{"formula": "BaCe2Si2S8", "sg": "Cc, monoclinic", "xc": "r2SCAN+rVV10", "VBM offset between the two spin channels [eV]": 1.20, "E_CBM(opposite spin) − E_CBM [eV]": 0.77}
{"formula": "Al4GeS7", "sg": "Pmn2_1, orthorhombic", "case": "conduction-band electrons", "xc": "r2SCAN + spin-orbit coupling", "thermopower S with 1e+18 carriers/cm³ at 900 K [uV/K]": -741, "thermopower S with 1e+19 carriers/cm³ at 900 K [uV/K]": -543, "thermopower S with 1e+20 carriers/cm³ at 900 K [uV/K]": -345, "thermopower S with 1e+21 carriers/cm³ at 900 K [uV/K]": -156}
{"formula": "YRu4B4", "sg": "P42/n", "xc": "r²SCAN", "modulus of rigidity (G) [GPa]": 88.6, "Young's modulus [GPa]": 237, "Poisson's ratio (μ)": 0.34, "ρ_calc [g/cc]": 8.06, "incompressibility K [GPa]": 244, "AU": 0.68}
{"formula": "CaMg3Si4O12", "sg": "C2", "xc": "r²SCAN", "remark": "signs depend on the cell's orientation", "piezoelectric charge constant (d14) [pC/N]": 1.9, "piezoelectric charge constant (d16) [pC/N]": 0.7, "piezoelectric charge constant (d21) [pC/N]": 0.2, "piezoelectric charge constant (d22) [pC/N]": 2.2, "piezoelectric charge constant (d23) [pC/N]": -1.0, "piezoelectric charge constant (d25) [pC/N]": 2.2}
{"formula": "fergusonite GdTaO4", "sg": "C2/c, monoclinic", "xc": "r²SCAN", "vibrational Helmholtz energy A_vib at 50 K [meV atom⁻¹]": 66, "vibrational Helmholtz energy A_vib at 100 K [meV atom⁻¹]": 64, "vibrational Helmholtz energy A_vib at 200 K [meV atom⁻¹]": 54, "vibrational Helmholtz energy A_vib at 298 K [meV atom⁻¹]": 36, "vibrational Helmholtz energy A_vib at 600 K [meV atom⁻¹]": -54, "vibrational Helmholtz energy A_vib at 1000 K [meV atom⁻¹]": -228}
{"formula": "monoclinic ZrO2", "sg": "P2_1/c, monoclinic", "case": "Mg replacing Zr", "xc": "HSE", "remark": "the host may rearrange around Mg_Zr(+2)", "magnetic moment (q = +2) [μ_B]": 2}
{"formula": "TiRhCu2", "sg": "P4/nmm, tetragonal", "xc": "HSE", "V/N [Å^3/atom]": 13.5}
{"formula": "SrRhO3", "sg": "Imma, orthorhombic", "xc": "GGA-PBEsol", "formation energy per atom [eV/atom]": -1.71}